Computed values

According to r²SCAN, tetragonal LaZnAl$_3$ (space group I4mm, #107) has a K$_0$ of 77 GPa.
According to HSE06 with spin–orbit coupling, mobile holes (h⁺) in rhombohedral Ge$_4$Te$_3$Se (space group R3m, #160) has an absolute Seebeck coefficient S(T = 300 K) at doping level N = 1e+18 cm⁻³ of 510 μV/K, an absolute Seebeck coefficient S(T = 300 K) at doping level N = 1e+19 cm⁻³ of 313 μV/K, an absolute Seebeck coefficient S(T = 300 K) at doping level N = 1e+20 cm⁻³ of 132 μV/K and an absolute Seebeck coefficient S(T = 300 K) at doping level N = 1e+21 cm⁻³ of 33 μV/K.
At the LDA level, BaMg (space group Pmma) shows a D(E) averaged from about 0.4 eV below to about 0.4 eV above E$_F$ of 0.994 states/eV per atom.
According to r2SCAN+rVV10, Ba1 Cs2 Se4 U1 (space group P2/m, monoclinic) has an average QTAIM atomic volume of Cs of 40.2 Å³, an average QTAIM atomic volume of Ba of 27.9 Å³, an average QTAIM atomic volume of U of 21.9 Å³ and an average QTAIM atomic volume of Se of 40.4 Å³.
According to r²SCAN, V3Mn (space group Pm-3n) has a spontaneous magnetization of 0.23 T and a spin polarization at E$_F$ of -32 %.
At the HSE level, GeSnO3 (space group R-3) (on the lattice of CdSnO3) shows a computed E$_g$ (direct) of 2.237 eV.
According to PBEsol+DMFT, monoclinic CrMoIr$_2$ (space group P2/m, #10) (same cell size and shape as CrFeIr$_2$) has a largest long-lived d-shell local moment in the paramagnetic state of 0.259 μ_B, a max. instantaneous d moment of 1.971 μ_B and a ratio of the quasiparticle effective mass to the band mass of 1.167.
At the r2SCAN with HSE06 band edges level, the point defect Cu$_{\mathrm{i}}$ in α-SrCN$_2$ (space group Pnma, #62) (at the allowed chemical potentials that minimize its formation energy) shows a midgap formation energy of 2.40 eV.
At the r2SCAN+rVV10 level, rhombohedral Cs$_2$KNp$_3$S$_8$ (space group R3m, #160) shows an effective valence band density of states (300 K) of 7.5e+19 cm^-3, a splitting between the top valence band and the next same-spin band of 0.05 eV and an absolute energy difference between the majority- and minority-spin VBMs of 0.60 eV.
At the r2SCAN+rVV10 level, C2H5IN6PbS (space group P21/c) shows a formation energy per atom of -0.1 eV per atom.
According to r²SCAN, triclinic Y$_6$O$_5$F$_8$ (space group P1, #1) has an energy offset between the first and second valence bands of 0.19 eV.
According to r2SCAN with HSE06 band edges, the point defect Ge$_{\mathrm{P}}$ in monoclinic SrCa$_4$P$_8$ (space group C2/m, #12) (Wyckoff 4i, x = 0.45, y = 0, z = 0.34, growth conditions giving the defect its lowest formation energy) (remark: further charges may be stable) has a formation energy at the VBM for charge state +1 of 0.82 eV and a formation energy at the VBM for charge state -1 of 1.11 eV.
According to r2SCAN+rVV10 with HSE06 band edges, Pt$_3$Sn (111)/scheelite-type SrMoO$_4$ (001) has a φ$_{Bn}$ of 1.27 eV.
At the r²SCAN level, monoclinic FrY(CO$_3$)$_2$ (space group C2/c, #15) shows an electric field gradient V$_{zz}$ at Fr of -10.9 ×10²¹ V/m², an asymmetry parameter η of the Fr EFG tensor of 0.11, an electric field gradient V$_{zz}$ at Y of -7.97 ×10²¹ V/m², an asymmetry parameter η of the Y EFG tensor of 0.39, an electric field gradient V$_{zz}$ at C of 2.80 ×10²¹ V/m² and an asymmetry parameter η of the C EFG tensor of 0.19.
According to r2SCAN+U, K3V(PO4)2 (space group P-3m1) has a computed E$_g$^dir of 1.61 eV.
According to r²SCAN, Ba2LuIrO6 (space group Fm-3m) has an optical reflectivity R at 450 nm of 22 %, an optical reflectivity R at 550 nm of 21 %, an optical reflectivity R at 633 nm of 18 % and an optical reflectivity R at 650 nm of 17 %.